At the r2SCAN+rVV10 with HSE06 band edges level, Mg replacing Al (Mg_Al) in CdAl4Sb4S (R3m) (Wyckoff 3a (0, 0, 0.39), at the chemical potential limit that most favors the defect) (remark: further charges may be stable) shows a formation energy with Fermi level in mid gap of 1.31 eV.

At the r2SCAN with HSE06 band edges level, Eu replacing Al (Eu_Al) in AlN (aluminum nitride) (P42/mnm) (in the growth limit that most favours this defect) shows a formation energy with Fermi level in mid gap of 2.49 eV.

According to r2SCAN with HSE06 band edges, a S-on-Se antisite defect (S_Se) in ordered ZnSe0.75S0.25 (P-43m) (in the growth limit that most favours this defect) has a formation energy with Fermi level in mid gap of 0.07 eV.

At the r2SCAN with HSE06 band edges level, an Ag-on-Hg antisite defect (Ag_Hg) in AgCuHgSiSe4 (I-4) (in the growth limit that most favours this defect) shows a formation energy with Fermi level in mid gap of 0.33 eV.

According to r2SCAN+rVV10 with HSE06 band edges, N replacing Te (N_Te) in rhombohedral bismuth telluride (R-3m) (Wyckoff 6c, x = 0, y = 0, z = 0.21, in the chemical potential limit that most favors the defect) has a formation energy with Fermi level in mid gap of 3.07 eV.

According to r2SCAN with HSE06 band edges, a H interstitial (H_i) in Ag2Al2Se3S (C2) (in the growth limit that most favours this defect) has a formation energy with Fermi level in mid gap of 1.67 eV.

According to r2SCAN with HSE06 band edges, Li replacing Sr (Li_Sr) in monazite-type strontium selenate (μ_i fixed by the host's decomposition phases) has a formation energy with Fermi level in mid gap of 1.29 eV.

At the r2SCAN+rVV10 with HSE06 band edges level, Se vacancy in La3CuSiSe7 (P63) (site 6c at 0.11 0.58 0.73, in the growth that favours it most) (remark: further charges may be stable) shows a formation energy with Fermi level in mid gap of 1.56 eV.

At the r2SCAN with HSE06 band edges level, an O vacancy (V_O) in Bi4O4Se3 (Amm2) (Wyckoff 2a (0, 0, 0.58), at the chemical potential limit that most favors the defect) (remark: further charges may be stable; By its imaginary polar vibration the perfect crystal would distort at 0 K, and these numbers are for the undistorted form) shows a formation energy with Fermi level in mid gap of 1.84 eV.

According to r2SCAN with HSE06 band edges, N on S's site in RuPS (P21/c) (in the growth that favours it most) has a formation energy with Fermi level in mid gap of 2.77 eV.

According to r2SCAN with HSE06 band edges, As on Se's site in RuPSe (P21/c) (in the growth that favours it most) (remark: further charges may be stable) has a formation energy with Fermi level in mid gap of 0.46 eV.

According to r2SCAN with HSE06 band edges, F on Se's site in Zn3BeSe4 (P-43m) (in the growth that favours it most) has a formation energy with Fermi level in mid gap of 2.08 eV.

At the r2SCAN with HSE06 band edges level, interstitial O (O_i) in high-temperature lanthanum borate (in the growth limit that most favours this defect) (remark: further charges may be stable) shows a formation energy with Fermi level in mid gap of -0.18 eV.

According to r2SCAN with HSE06 band edges, Na replacing Sr (Na_Sr) in beta-strontium cyanamide (in the growth limit that most favours this defect) (remark: further charges may be stable) has a formation energy with Fermi level in mid gap of 1.32 eV.

At the r2SCAN with HSE06 band edges level, interstitial Be (Be_i) in SrBe2N2 (I4/mcm) (in the growth limit that most favours this defect) (remark: further charges may be stable) shows a formation energy with Fermi level in mid gap of 0.58 eV.

According to r2SCAN with HSE06 band edges, C replacing B (C_B) in HoMoB4 (Pbam) (Wyckoff site 4h, x = 0.11, y = 0.55, z = 0.5, growth conditions giving the lowest defect formation energy) (remark: further charges may be stable) has a formation energy with Fermi level in mid gap of 0.57 eV.